According to r2SCAN, the interchange of one Al atom and one V atom in AlV3 (Pm-3n, No. 223) (charge: 0) has a formation energy of a close antisite pair of 0.44 eV.
According to r2SCAN, the (Ba_Ga + Ga_Ba) defect complex in Ga2Ba4O7 (P2_1/c, No. 14) (charge: 0) (remark: ends as another defect, in which an exchanged atom lies far from the site that it was given) has a formation energy of a close antisite pair of 2.78 eV.
At the r2SCAN+rVV10 level, the (Sb_Te + Te_Sb) defect complex in SbTe (P-3m1, No. 164) (charge: 0) shows a formation energy of a close antisite pair of 0.31 eV.
At the r2SCAN level, the (Cu_In + In_Cu) defect complex in InCu3O6 (Cmmm, No. 65) (charge: 0) shows a formation energy of a close antisite pair of 0.82 eV.
According to r2SCAN, the (In_Ti + Ti_In) defect complex in InTi3N (Pm-3m, No. 221) (charge: 0) has a formation energy of a close antisite pair of 3.27 eV.
According to r2SCAN, the Cu–Dy antisite pair in monoclinic Dy2CuB8O16 (P21/c) (charge: 0) has a formation energy of a close antisite pair of 2.99 eV.
According to r2SCAN, the (Bi_Sc + Sc_Bi) defect complex in ScBiO3 (Pnma, No. 62) (charge: 0) has a formation energy of a close antisite pair of 1.80 eV.
According to r2SCAN, the (Ir_Sn + Sn_Ir) defect complex in β-Sn4Ir (charge: 0) has a formation energy of a close antisite pair of 2.64 eV.
At the r2SCAN level, the (Co_Si + Si_Co) defect complex in Co4Zr4Si7 (I4/mmm, No. 139) (charge: 0) shows a formation energy of a close antisite pair of 1.85 eV.
At the r2SCAN level, Si and Y on each other's sites in γ-Y2Si2O7 (P21/c) (charge: 0) shows a formation energy of a close antisite pair of 4.87 eV.
According to r2SCAN, Ta and Zn on each other's sites in Ta6Zn7 (R-3m) (charge: 0) has a formation energy of a close antisite pair of 1.54 eV.
According to r2SCAN, the (Mo_Ta + Ta_Mo) defect complex in MoTa12O33 (C2, No. 5) (charge: 0) has a formation energy of a close antisite pair of 1.22 eV.
At the r2SCAN level, the (Nb_Ru + Ru_Nb) defect complex in L12 Ru3Nb (charge: 0) shows a formation energy of a close antisite pair of 1.04 eV.
According to r2SCAN, Ag and Zn on each other's sites in Ag2ZnSiO4 (I-4) (charge: 0) has a formation energy of a close antisite pair of 1.30 eV.